Simulation summary

| compound | space group | experiment | theory | result |
|---|---|---|---|---|
| tetragonal Mg$_{2}$VNi$_{3}$Sb$_{3}$ | I$\bar{4}$m2 | - | DFT-PBE | density 6.54 g/cm3; energy above the lowest-energy combination of other phases 7 meV atom⁻¹; energy of cohesion 3.76 eV per atom; total DOS at the Fermi energy 0.43 per eV per atom |
| YMn₇O₁₂ | Im3̄ | - | DFT-r2SCAN | density 5.45 g/cm3; energy of cohesion 5.34 eV per atom; total DOS at the Fermi energy 0.16 per eV per atom |
| orthorhombic EuIrGe$_{2}$ | Cmcm | - | DFT-r2SCAN | density 9.91 g/cm3; energy above the lowest-energy combination of other phases -3 meV atom⁻¹; energy of cohesion 4.99 eV per atom; total DOS at the Fermi energy 0.73 per eV per atom |
| monoclinic Cs$_{2}$Zn$_{3}$N$_{2}$S | Pc | - | DFT-r2SCAN | density 4.31 g/cm3; energy above the lowest-energy combination of other phases 55 meV atom⁻¹; energy of cohesion 2.72 eV per atom |
| orthorhombic Sr$_{2}$Pr$_{5}$Pt$_{7}$ | Cmcm | - | r2SCAN+rVV10 | density 10.81 g/cm3; energy above the lowest-energy combination of other phases 13 meV atom⁻¹; total DOS at the Fermi energy 0.52 per eV per atom |
| rhombohedral rubidium hexafluorobismuthate | R$\bar{3}$ | - | DFT-r2SCAN | density 5.07 g/cm3; energy above the lowest-energy combination of other phases -88 meV atom⁻¹; energy of cohesion 3.44 eV per atom |
| MnP-type ruthenium monophosphide | - | density 8.194 g/cm³ (x-ray) | DFT-r2SCAN | density 8.13 g/cm3; energy of cohesion 5.47 eV per atom; total DOS at the Fermi energy 0.20 per eV per atom |
| Pd2Al | Pnma | density 9.339 g/cm³ (X-ray) | DFT-PBE | density 9.02 g/cm3; energy above the lowest-energy combination of other phases -28 meV atom⁻¹; energy of cohesion 4.44 eV per atom; total DOS at the Fermi energy 0.41 per eV per atom |
| hexagonal titanium diboride | - | density 4.48 g/cm³ (ceramic) | DFT-r2SCAN | density 4.52 g/cm3; total DOS at the Fermi energy 0.12 per eV per atom |
| cubic Li$_{2}$LaAl | Fm$\bar{3}$m | - | DFT-r2SCAN | density 3.48 g/cm3; energy above the lowest-energy combination of other phases 21 meV atom⁻¹; energy of cohesion 2.88 eV per atom; total DOS at the Fermi energy 0.23 per eV per atom |
| cubic CsNaHfCl$_{6}$ | F$\bar{4}$3m | - | r2SCAN+rVV10 | density 3.25 g/cm3; energy above the lowest-energy combination of other phases 49 meV atom⁻¹; energy of cohesion 4.09 eV per atom |
| cubic Na$_{2}$Ba$_{2}$(O$_{2}$)$_{3}$ | I2$_{1}$3 | - | DFT-r2SCAN | density 4.28 g/cm3; energy above the lowest-energy combination of other phases 175 meV atom⁻¹; energy of cohesion 3.88 eV per atom |
| ThTeBr₂ | Cmc2₁ | - | r2SCAN+rVV10 | density 6.63 g/cm3; energy above the lowest-energy combination of other phases 41 meV atom⁻¹; energy of cohesion 4.68 eV per atom |
| LiMgPtSn | F-43m | - | DFT-PBE | density 8.36 g/cm3; energy above the lowest-energy combination of other phases -51 meV atom⁻¹; energy of cohesion 3.61 eV per atom; total DOS at the Fermi energy 0.28 per eV per atom |
| orthorhombic HfTiH$_{3}$ | Cmmm | - | DFT-r2SCAN | density 8.22 g/cm3; energy above the lowest-energy combination of other phases 13 meV atom⁻¹; energy of cohesion 4.10 eV per atom; total DOS at the Fermi energy 0.20 per eV per atom |
| full-Heusler Pd$_{2}$MnSn | - | - | r2SCAN+rVV10 | density 9.97 g/cm3; energy above the lowest-energy combination of other phases -12 meV atom⁻¹; energy of cohesion 4.50 eV per atom; total DOS at the Fermi energy 0.37 per eV per atom |